| compound | space group | case | functional | remark | result |
|---|---|---|---|---|---|
| 4H-carborundum | P63mc, no. 186 | As_Si–As_Si | HSE06 | a level of As_Si–As_Si(0) may be missing | magnetic moment (q = 0) 0 μ_B |
| h-boron nitride | P63/mmc, no. 194 | point defect H_i | HSE06 | - | magnetic moment (q = +1) 0 μ_B; magnetic moment (q = -1) 0 μ_B |